DFT (PBEsol) run on trigonal Ta2TiSi3C6 [P3m1] finished: cell volume (Z = 1) = 143.3 Å³